## Pt3Si in C2/m, N_i
r²SCAN results
volume change on inserting one N atom: 10.6 Å3
net cell magnetic moment change ΔM for one added N atom: 0.00 μ_B